DFT results

## Fd-3m SrPd2(111) on C2/c Nb2O5(100)
r²SCAN+rVV10 results
shortest nearest-neighbour distance across the interface: 2.20 angstrom
interface dipole: -2.10 eV

## Fm-3m ZrN(100) on P-3m1 SnS2(0001)
r²SCAN+rVV10 results
shortest nearest-neighbour distance across the interface: 2.59 angstrom
interface dipole: -3.14 eV

## P63/mmc Ti(10-10) on P4/nmm PbClF(001)
r²SCAN+rVV10 results
shortest nearest-neighbour distance across the interface: 2.40 angstrom
interface dipole: -1.21 eV

## P4/mmm CoPt(100) on Ia-3 Ho2O3(110)
r²SCAN+rVV10 results
shortest nearest-neighbour distance across the interface: 1.89 angstrom
interface dipole: 2.26 eV